Ni47Ge16As in I4/mmm was studied in r2SCAN meta-GGA, where its net magnetization equals 0.0 μB/atom. NaAc2US6 in R3 was studied in r²SCAN+rVV10, where its net magnetization equals 0.0 μB/atom. In2ZnSr8 in C2/m was studied in r2SCAN meta-GGA, where its net magnetization equals 0.0 μB/atom. Within r2SCAN meta-GGA, Ti3Co in I-42m is found to have a net magnetization of 0.0 μB/atom.